MoCu2B4 in Immm, +0.75% uniaxial strain along [010] by PBEsol+DMFT -> linear specific heat coefficient γ 11.781 mJ/(mol K²)